{"formula": "CsPbInCl6", "sg": "P312", "xc": "PBEsol", "mean electronic relative permittivity": 2.904, "long-wavelength refractive index (mean over directions)": 1.704, "birefringence (extraordinary less ordinary index)": -0.159}
{"formula": "Na2SrOsO6", "sg": "Fm-3m", "xc": "r²SCAN", "remark": "doubtful", "mean electronic relative permittivity": 4.088, "long-wavelength refractive index (mean over directions)": 2.022}
{"formula": "Mo2WN6", "sg": "C222", "xc": "PBEsol", "remark": "doubtful", "mean electronic relative permittivity": 13.88, "long-wavelength refractive index (mean over directions)": 3.725}
{"formula": "Rb4HICl2", "sg": "Cmmm", "xc": "PBEsol", "mean electronic relative permittivity": 2.673, "long-wavelength refractive index (mean over directions)": 1.635}
{"formula": "Ba2AuP", "sg": "Fm-3m", "case": "-0.75% (111) biaxial strain", "xc": "PBEsol", "remark": "doubtful", "mean electronic relative permittivity": 20.26, "long-wavelength refractive index (mean over directions)": 4.501}
{"formula": "YSeF", "sg": "P-6m2", "xc": "HLE16", "mean electronic relative permittivity": 6.035, "long-wavelength refractive index (mean over directions)": 2.457}
{"formula": "coesite (SiO2)", "case": "+0.5% (010) biaxial strain", "xc": "r2SCAN+D4", "mean electronic relative permittivity": 2.533, "long-wavelength refractive index (mean over directions)": 1.591, "lab value": "unstrained SiO2 (amorphous): electronic permittivity = 2.1; unstrained SiO2 (coesite, C2/c): refractive index = 1.59 (at 589 nm, mean index)"}
{"formula": "Sr2MgI6", "sg": "C2/m", "xc": "SOGGA", "mean electronic relative permittivity": 3.749, "long-wavelength refractive index (mean over directions)": 1.936}
{"formula": "Ta2SbAsO10", "sg": "P-4", "xc": "PBEsol", "mean electronic relative permittivity": 4.757, "long-wavelength refractive index (mean over directions)": 2.181}
{"formula": "Li2TlSbO4", "sg": "I-42m", "xc": "LDA", "mean electronic relative permittivity": 4.807, "long-wavelength refractive index (mean over directions)": 2.192, "birefringence (extraordinary less ordinary index)": -0.051}
{"formula": "CsRbHfBr6", "sg": "I-4", "xc": "PBEsol", "mean electronic relative permittivity": 3.533, "long-wavelength refractive index (mean over directions)": 1.880, "birefringence (extraordinary less ordinary index)": -0.001}
{"formula": "Zn3Se2Te", "sg": "Imm2", "case": "+1.5% (001) biaxial strain", "xc": "PBEsol", "remark": "doubtful", "mean electronic relative permittivity": 8.145, "long-wavelength refractive index (mean over directions)": 2.854}